Y3Ir2AgIn3 in P-62m by PET-OMat-S (machine-learned potential) => unit cell volume (9 atoms) 199.0 Å³
CSi₉ in R3m by hybrid DFT (HSE06) => conventional cell volume (hexagonal axes, Z = 3) 543.4 Å³
C₁₆H₁₂Se₂ in P2₁ by SevenNet-l3i5+D3(BJ) (machine-learned potential) => unit cell volume (60 atoms) 648.6 Å³
gamma-indium sesquiselenide by HSE06+D3 => unit-cell volume 827.1 Å³, number of formula units Z 6, volume per atom 27.57 Å³
Al₄PAsSb₂ in I4̄2m by PET-OMat-S (machine-learned potential) => conventional cell volume 829.3 Å³, number of formula units Z 4
Ti2MoSeTe5 in Cm by rVV10 => unit cell volume (18 atoms) 480.9 Å³, volume per atom 26.71 Å³
ordered In₀.₆₂₅Al₀.₃₇₅P₀.₅As₀.₅ in Cm by DFT (PBEsol) => unit cell volume 788.7 Å³, number of atoms in the cell 32, volume per atom 24.65 Å³
Ti₄C₃N in R3̄m by r²SCAN+rVV10 => cell volume V (hexagonal axes, Z = 3) 238.1 Å³
SrRh2Sb2 in P4/nmm by DFT (r2SCAN) => cell volume V 221.2 Å³, number of formula units Z 2
GdIrGa₅ in P4/mmm by DFT (r2SCAN) => unit-cell volume 128.0 Å³, number of atoms in the cell 7
Sn₄S₅Se₂Te in Cm by PET-MAD-S 1.6 (machine-learned potential) => unit-cell volume 615.5 Å³, number of formula units Z 2
Os3As2S4 in P21 by DFT (r2SCAN) => conventional cell volume 292.5 Å³, number of formula units Z 2
ordered In₀.₂₅Ga₀.₇₅P in P3m1 by MACE-MPA-0 (machine-learned potential) => conventional cell volume 358.6 Å³, number of atoms in the cell 16, volume per atom 22.41 Å³
PbGe in F4̄3m by optB86b-vdW => volume of the conventional unit cell (Z = 4) 263.8 Å³
TaMn₂Ge in Fm3̄m by DFT (PBEsol) => unit cell volume 203.6 Å³, number of formula units Z 4, volume per atom 12.73 Å³
RhIrPt₆ in C2/m by DFT (r2SCAN) => cell volume V (Z = 2) 239.8 Å³